Calculated properties

At the r2SCAN meta-GGA level, ScNiSb (space group P63/mmc) shows a permittivity at 633 nm (ε1) of 4.0 and a permittivity at 633 nm (ε2) of 15.